DFT results

According to r2SCAN+U, Cr2InMnO6 (#1) has a mean Bader charge on manganese atoms of 1.83 e, a mean Bader charge on indium atoms of 1.96 e, a mean Bader charge on chromium atoms of 1.88 e and a mean Bader charge on oxygen atoms of -1.26 e.
At the r²SCAN level, AlMnCa2Se5 (#36) shows a m(Mn) of 4.01 μ_B.
At the AFQMC on cohesion (with the RPA's size correction) level, Y2SrTe4 (#12) shows an E_coh (AFQMC) of 4.62 eV atom⁻¹ and a correlation fraction of the cohesive energy (E_coh^corr/E_coh) of 30 %.
In experiments on unstrained ZrSiO4 (zircon, I41/amd), the thermal conductivity is 5.7 W/(m K) (293 K), the thermal conductivity is 4.01 W/(m K) (single crystal, in the basal plane, 318.7 K, natural crystal with some impurity) and the thermal conductivity is 4.05 W/(m K) (single crystal, along c, 311 K, natural mineral, high vacuum apparatus). According to PBEsol, zirconium silicate (#141) (biaxial ε∥ = -1%, (110) plane) has a lowest ω_opt(Γ) (< 0 if imaginary) of 120.3 cm⁻¹, a lattice thermal conductivity at room temperature, averaged over x, y and z of 21.84 W/m-K, a lattice thermal conductivity κ⊥ (normal to c) at room temperature of 20.65 W/m-K, a lattice thermal conductivity κL along c at room temperature of 24.22 W/m-K and a mean κ_lat of the monoisotopic crystal at room temperature of 22.24 W/m-K.
At the r²SCAN level, Np3Th5S8 (#166) shows a magnetic moment per atom of 0.73 Bohr magnetons per atom.
At the r²SCAN level, ZnCu2La3 (#65) shows an average Bader volume per La atom of 24.6 Å³, an average Bader volume per Cu atom of 25.1 Å³ and an average Bader volume per Zn atom of 25.7 Å³.
According to r²SCAN, TiNb7 (#139) (remark: without LO-TO splitting) has a highest-frequency Γ mode without LO–TO splitting of 223 cm⁻¹.
At the HSE06 with spin–orbit coupling level, electrons in NaCdSb (Pnma) shows a Seebeck coefficient at room temperature and a carrier concentration of 1e+18 cm⁻³ of -349 μV K⁻¹, a Seebeck coefficient at room temperature and a carrier concentration of 1e+19 cm⁻³ of -172 μV K⁻¹, a Seebeck coefficient at room temperature and a carrier concentration of 1e+20 cm⁻³ of -60 μV K⁻¹ and a Seebeck coefficient at room temperature and a carrier concentration of 1e+21 cm⁻³ of -30 μV K⁻¹.
According to r²SCAN, RhCoS4 (#14) (remark: metallic, and in good metals electrons carry most of the heat) has a K/μ of 1.60, a speed of sound (longitudinal) of 6.56 km s⁻¹, a sound velocity vT (shear mode) of 3.82 km s⁻¹, an average elastic wave velocity vm of 4.24 km s⁻¹, a characteristic Debye temperature Θ of 512 K and a glass limit of κ_lat of 1.3 W/m-K.
At the r²SCAN level, Co3Rh2 (I4/mmm) shows a magnetic moment per atom of 1.61 Bohr magnetons per atom.
At the r²SCAN level, Pd3La7 (#186) shows a SC transition temperature (mu star = 0.10) of 3.8 K and a SC transition temperature (mu star = 0.16) of 2.3 K.
According to r²SCAN, Si2MoWO10 (#2) (remark: doubtful: the cell and its end members may not have kept one structure) has an enthalpy of mixing ΔH_mix from the C2/c end members SiWO5 and SiMoO5 of 0.442 meV/atom.